Computed values

Cd₇S₅SeTe (R3m); MACE-MPA-0 (machine-learned potential); unit-cell volume (hexagonal axes, 42 atoms) 937.2 Å³; volume per atom 22.31 Å³